Calculated properties

Ge0.875Sn0.125/GaAs on AlAs0.8125Sb0.1875(110); HSE06 + SOC; hole barrier from the first layer into the second: 0.645 eV; computed first layer's gap: 0.272 eV; computed second layer's gap: 0.951 eV
junction between AlP0.5625Sb0.4375 and cadmium sulfide, coherently strained to (110)-oriented InP; HSE06 + SOC; hole barrier from the first layer into the second: 1.474 eV; computed first layer's gap: 1.389 eV; computed second layer's gap: 2.087 eV
ZnTe/AlAs0.25Sb0.75 on GaSb(110); HSE06 + SOC; hole barrier from the first layer into the second: -0.317 eV; computed first layer's gap: 1.953 eV; computed second layer's gap: 1.462 eV
junction between LaAl0.25Sc0.75O3 and lead metastannate, coherently strained to (001)-oriented LaAl0.25Sc0.75O3; a dielectric-dependent hybrid + SOC; hole barrier from the first layer into the second: -0.375 eV; computed first layer's gap: 6.285 eV; computed second layer's gap: 3.184 eV
junction between In0.3125Al0.6875As and Cd0.125Mg0.875Se, coherently strained to (110)-oriented InP; HSE06 + SOC; hole barrier from the first layer into the second: 1.481 eV; computed first layer's gap: 1.633 eV; computed second layer's gap: 3.155 eV
β-Al1.5Ga0.5O3/β-Al0.75Ga1.25O3 on β-Al0.75Ga1.25O3(−201); a dielectric-dependent hybrid + SOC (remark: this method failed a lab check: barrier for holes); hole barrier from the first layer into the second: -0.261 eV
junction between bismuth indate and lanthanum scandate, coherently strained to (001)-oriented BiInO3; a dielectric-dependent hybrid + SOC; hole barrier from the first layer into the second: 0.888 eV; computed first layer's gap: 3.432 eV; computed second layer's gap: 6.119 eV
junction between lead metastannate and strontium zirconate, coherently strained to (001)-oriented SrZr0.25Sn0.75O3; a dielectric-dependent hybrid + SOC; hole barrier from the first layer into the second: 1.10 eV; computed first layer's gap: 3.00 eV; computed second layer's gap: 5.91 eV
junction between β-AlGaO3 and β-Al0.75In0.25GaO3, coherently strained to (001)-oriented β-Ga2O3; a dielectric-dependent hybrid + SOC (remark: this method failed a lab check: barrier for holes); hole barrier from the first layer into the second: -0.064 eV
junction between InAs0.4375P0.5625 and Hg0.3125Cd0.25Mg0.4375S0.75Se0.25, coherently strained to (110)-oriented InP; HSE06 + SOC; hole barrier from the first layer into the second: 1.118 eV; computed first layer's gap: 0.919 eV; computed second layer's gap: 1.964 eV
junction between Ba0.5Pb0.5Hf0.75Sn0.25O3 and YLuO3, coherently strained to (001)-oriented Ba0.5Pb0.5Hf0.75Sn0.25O3; a dielectric-dependent hybrid + SOC; hole barrier from the first layer into the second: -0.278 eV; computed first layer's gap: 4.521 eV; computed second layer's gap: 6.213 eV
PbSnO3/CaSnO3 on GdScO3(001); a dielectric-dependent hybrid + SOC; hole barrier from the first layer into the second: 1.21 eV; computed first layer's gap: 3.22 eV; computed second layer's gap: 4.95 eV
junction between CaHf0.5Ti0.5O3 and strontium germanate, coherently strained to (001)-oriented SrTiO3; a dielectric-dependent hybrid + SOC; hole barrier from the first layer into the second: -0.204 eV; computed first layer's gap: 4.915 eV; computed second layer's gap: 2.206 eV
junction between germanium and GaAs0.3125P0.625Sb0.0625, coherently strained to (110)-oriented Ge; HSE06 + SOC; hole barrier from the first layer into the second: 0.649 eV; computed first layer's gap: 0.716 eV; computed second layer's gap: 1.55 eV
Ba0.5Ca0.5ZrO3/SrZr0.75Hf0.25O3 on PrScO3(001); a dielectric-dependent hybrid + SOC; hole barrier from the first layer into the second: -0.004 eV; computed first layer's gap: 5.530 eV; computed second layer's gap: 6.002 eV
junction between germanium and GaAs0.75Sb0.25, coherently strained to (110)-oriented GaAs; HSE06 + SOC; hole barrier from the first layer into the second: 0.195 eV; computed first layer's gap: 0.711 eV; computed second layer's gap: 0.959 eV
junction between β-Al0.75Ga1.25O3 and β-Al1.5In0.25Ga0.25O3, coherently strained to (001)-oriented β-Al1.5In0.25Ga0.25O3; a dielectric-dependent hybrid + SOC (remark: this method failed a lab check: barrier for holes); hole barrier from the first layer into the second: 0.186 eV
junction between Al0.125Ga0.875P0.625Sb0.375 and In0.875Ga0.125P, coherently strained to (001)-oriented InP; HSE06 + SOC; hole barrier from the first layer into the second: 0.628 eV; computed first layer's gap: 0.989 eV; computed second layer's gap: 1.345 eV
junction between KTa0.25Nb0.75O3 and potassium tantalate, coherently strained to (001)-oriented KTa0.75Nb0.25O3; a dielectric-dependent hybrid + SOC; hole barrier from the first layer into the second: 0.158 eV; computed first layer's gap: 3.021 eV; computed second layer's gap: 3.772 eV
junction between Ba0.5Sr0.5TiO3 and strontium stannate, coherently strained to (001)-oriented SrSnO3; a dielectric-dependent hybrid + SOC; hole barrier from the first layer into the second: 1.037 eV; computed first layer's gap: 3.138 eV; computed second layer's gap: 4.281 eV
junction between In0.625Al0.375As and magnesium selenide, coherently strained to (110)-oriented Zn0.4375Cd0.5625Se; HSE06 + SOC; hole barrier from the first layer into the second: 1.796 eV; computed first layer's gap: 1.144 eV; computed second layer's gap: 3.538 eV
In0.8125Al0.1875As/ZnS0.25Te0.75 on InP(110); HSE06 + SOC; hole barrier from the first layer into the second: 0.262 eV; computed first layer's gap: 0.773 eV; computed second layer's gap: 1.804 eV
junction between β-Al1.5In0.5O3 and β-Ga2O3, coherently strained to (010)-oriented β-Al1.5In0.5O3; a dielectric-dependent hybrid + SOC (remark: this method failed a lab check: barrier for holes); hole barrier from the first layer into the second: -0.249 eV
junction between β-Al0.5In0.25Ga1.25O3 and β-Al1.5Ga0.5O3, coherently strained to (010)-oriented β-Al1.5In0.25Ga0.25O3; a dielectric-dependent hybrid + SOC (remark: this method failed a lab check: barrier for holes); hole barrier from the first layer into the second: 0.291 eV